Simulation summary

pentatantalum trisilicide contact to AlGaN2 (0001) by r2SCAN with HSE06 band edges (remark: this method failed its lab check) => electron barrier 1.93 eV, hole barrier 2.25 eV
LuVNO (P4/mmm) by TASK => largest spin moment on one atom 2.477 μB